Simulation summary

When TlCuThTeSe₂ (Cmcm, #63) is calculated with r²SCAN+rVV10, the frequency of the lowest Γ-point optical mode is 18 1/cm and the ω_max(Γ) with LO–TO splitting is 198 1/cm.
Experiment gives InP (F-43m) a band gap of 1.34 eV (zincblende, 300 K, direct). We ran GW (G₀W₀@PBE) on InP and found that its calculated smallest valence-to-conduction band gap at the same k-point is 1.305 eV.